DFT results

compound  space group  method  result
Li7N2Cl  P-3m1  HSE06  cell volume 106.5 Å³; number of atoms in the cell 10
RbNaOsO4  I-4, #82  r²SCAN  cell volume (14 atoms) 294.1 Å³
Ga3NAs2  P3m1, #156  PBEsol  cell volume (Z = 1) 112.5 Å³
Na3Bi  Fm-3m  r²SCAN  cell volume 439.7 Å³; number of formula units Z 4; volume per atom 27.48 Å³
phenacite-type lithium tungstate  -  rev-vdW-DF2  cell volume (hexagonal axes) 1731 Å³; number of atoms in the cell 126; volume per atom 13.74 Å³
TaNiRhZn  I-4m2, #119  HSE06  cell volume (8 atoms) 109.5 Å³; volume per atom 13.68 Å³
Heusler ZrCo2Sn  -  r²SCAN  cell volume (Z = 4) 245.6 Å³; volume per atom 15.35 Å³
Sc4BBi2  I4/mmm, #139  r²SCAN  cell volume (14 atoms) 320.5 Å³